Computed values

1. Sc<sub>2</sub>InGaN<sub>4</sub> in Pm: DFT-r2SCAN minimum optical phonon frequency ω<sub>min</sub> at the Γ point (imaginary modes negative) 107.5 1/cm
2. Pmmn Cu3Sn(100) on Pm-3n Cr3Si(111): r2SCAN+rVV10 separation work 3.33 J/m^2, smallest cross-interface atomic separation 2.41 Å, work function of the film minus that of the substrate 0.54 eV
3. NbOCl2Br in C2/m: rVV10 formation energy from the elements -1.83 eV/atom
4. InN<sub>0.967</sub>P<sub>0.033</sub> in P6<sub>3</sub>mc, substitutionally disordered alloy: DFT-r2SCAN mean atomic volume 15.9 Å3/atom
5. Ba<sub>2</sub>ZrBiO<sub>6</sub> in P2<sub>1</sub>/c: DFT-PBEsol DOS near E<sub>F</sub> (about ±0.4 eV) 0.198 states/eV per atom
6. Ag<sub>2</sub>GeO<sub>3</sub> in Cmc2<sub>1</sub>: DFT-r2SCAN stiffness coefficient c<sub>11</sub> 102 GPa, stiffness coefficient c<sub>12</sub> 66.8 GPa, stiffness coefficient c<sub>13</sub> 49.5 GPa, stiffness coefficient c<sub>22</sub> 143 GPa, stiffness coefficient c<sub>23</sub> 69.5 GPa, stiffness coefficient c<sub>33</sub> 104 GPa
7. Nb5Sn2Ge in I4/mcm: DFT-r2SCAN 4s orbital population per Ge atom (occupied states) 1.2, Ge 4s-band center vs. E<sub>F</sub> (occupied states) -9.85 eV, 4p orbital population per Ge atom (occupied states) 2.8, Ge 4p-band center vs. E<sub>F</sub> (occupied states) -4.05 eV
8. LaPaSi<sub>2</sub>O<sub>8</sub> in I-4m2: DFT-r2SCAN energy separation between the two highest valence bands 0.00 eV
9. Sr<sub>3</sub>Ga<sub>3</sub>Ge<sub>2</sub>NbO<sub>14</sub> in P321, hole carriers: HSE06 with spin–orbit coupling maximum PF/τ at 300 K 13 ×10¹⁰ W/(m K² s), maximum PF/τ at 600 K 14 ×10¹⁰ W/(m K² s), maximum PF/τ at 900 K 14 ×10¹⁰ W/(m K² s)
10. Gd<sub>2</sub>Hf<sub>2</sub>O<sub>5</sub>S<sub>2</sub> in I4/mmm, at a temperature of 600 K: DFT-r2SCAN κ<sub>L</sub> ∥ a (within one 100 nm grain) 3.2 W/m-K, intragranular κ<sub>lat</sub> along the b axis (grain size 100 nm) 3.2 W/m-K, c-axis lattice thermal conductivity of a single 100 nm grain 1.3 W/m-K
11. CdCl<sub>2</sub> in P-3m1: r2SCAN+rVV10 effective mass of holes in the a–b plane 2.5 m_e, effective mass of holes in the c direction 1.9 m_e
12. K<sub>3</sub>LiIr<sub>2</sub>O<sub>9</sub> in P6<sub>3</sub>/mmc: DFT-r2SCAN net magnetization 0.00 μB/atom
13. Mg<sub>3</sub>W<sub>2</sub>Al<sub>18</sub> in Fd-3m: DFT-r2SCAN imaginary part of the interband dielectric function at 3 eV 24, imaginary part of the interband dielectric function at 5 eV 6.9
14. SrLaCuTeSe<sub>2</sub> in Cmcm: r2SCAN+rVV10 energy separation between the two highest valence bands 0.06 eV
15. ZrTa<sub>3</sub>C<sub>4</sub> in Pm-3m: DFT-r2SCAN superconducting pairing gap 1.4 meV, relative spread of the superconducting gap 39 %, London penetration depth λ<sub>L</sub> 37 nm, coherence length ξ 74 nm, electronic heat capacity coefficient renormalised by electron-phonon coupling 9.9 mJ/(K² mol of formula units), N(E<sub>F</sub>) for both spins 0.29 per eV per atom
16. CuNi<sub>3</sub>O<sub>6</sub> in Cmmm: r2SCAN+U avg. Im ε<sub>inter</sub> for λ from 800 to 2500 nm 16
17. NiAs-type SnCu in P6<sub>3</sub>/mmc, ε<sub>biax</sub> = +1.2% in the (10-10) plane: DFT-PBEsol minimum optical phonon frequency ω<sub>min</sub> at the Γ point (imaginary modes negative) 112.0 1/cm
18. HfCoB<sub>3</sub> in Cmcm: DFT-r2SCAN stiffness coefficient c<sub>44</sub> 198 GPa, stiffness coefficient c<sub>55</sub> 221 GPa, stiffness coefficient c<sub>66</sub> 215 GPa
19. TlAsF<sub>6</sub> in R-3, hole carriers: r2SCAN with spin–orbit coupling thermopower S with 1e+18 carriers/cm³ at 900 K 845 μV/K, thermopower S with 1e+19 carriers/cm³ at 900 K 647 μV/K, thermopower S with 1e+20 carriers/cm³ at 900 K 448 μV/K, thermopower S with 1e+21 carriers/cm³ at 900 K 248 μV/K
20. K<sub>2</sub>Ce<sub>2</sub>SnSe<sub>6</sub> in C2/m: r2SCAN+rVV10 E above hull 75 meV/atom, cohesive energy E<sub>c</sub> 4.27 eV/atom, mass density 4.46 g cm⁻³, formation enthalpy with spin-orbit coupling -1.524 eV/atom
21. CaSnS<sub>3</sub> in Pnma: DFT-r2SCAN shear modulus 27.5 GPa, tensile modulus 70.6 GPa, transverse contraction ratio 0.29, mass density 3.90 g cm⁻³, bulk modulus (K) 52.6 GPa, universal elastic anisotropy index 1.2
22. Hg<sub>3</sub>WO<sub>6</sub> in P-1: r2SCAN+rVV10 net magnetization 0.00 μB/atom
23. HfTiRh2Sb2 in Pm: DFT-r2SCAN closest Rh–Sb contact distance 2.63 Å, closest Ti–Rh contact distance 2.63 Å, closest Hf–Rh contact distance 2.68 Å
24. Cs<sub>2</sub>NaFe(CN)<sub>6</sub> in P2<sub>1</sub>/c: DFT-r2SCAN calculated electronic band gap 0.89 eV
25. Ag4AuTe5 in I4/m: r2SCAN+rVV10 V<sub>zz</sub> at the Ag nucleus 2.95 ×10²¹ V/m², η of the EFG at Ag 0.48
26. Sc<sub>3</sub>RhGaAl<sub>2</sub>Ge<sub>2</sub> in Amm2: DFT-r2SCAN resistivity ρ<sub>a</sub> at T = 300 K 43 μΩ cm, 300 K resistivity in the b direction 44 μΩ cm, resistivity parallel to c at 300 K 45 μΩ cm
27. CaMg8Ir4 in I4/mmm: DFT-r2SCAN formation energy from the elements -0.35 eV/atom
28. LaPdAs in P6<sub>3</sub>/mmc, hole carriers: HSE06 with spin–orbit coupling thermopower S with 1e+18 carriers/cm³ at 600 K -2 μV/K, thermopower S with 1e+20 carriers/cm³ at 600 K 12 μV/K
29. Ca<sub>2</sub>CuNSe in P4/mmm: DFT-r2SCAN 3d orbital population per Cu atom (occupied states) 9.6, occupied Cu 3d band center relative to the valence band maximum -2.86 eV, 2p orbital population per N atom (occupied states) 4.8, occupied N 2p band center relative to the valence band maximum -3.06 eV, 4p orbital population per Se atom (occupied states) 5.3, occupied Se 4p band center relative to the valence band maximum -3.49 eV
30. BaMgAlSn2 in I-4m2: DFT-r2SCAN stiffness coefficient c<sub>11</sub> 71.1 GPa, stiffness coefficient c<sub>12</sub> 26.6 GPa, stiffness coefficient c<sub>13</sub> 33.5 GPa, stiffness coefficient c<sub>33</sub> 52.2 GPa, stiffness coefficient c<sub>44</sub> 16.4 GPa, stiffness coefficient c<sub>66</sub> 24.3 GPa
31. Pd<sub>3</sub>CuGe<sub>2</sub> in Ibam: DFT-r2SCAN real part of the dielectric function at 633 nm -6.1, ε<sub>2</sub> at 633 nm 17
32. Mo3ReSe4Te4 in Pm: SCAN DOS near E<sub>F</sub> (about ±0.4 eV) 0.262 states/eV per atom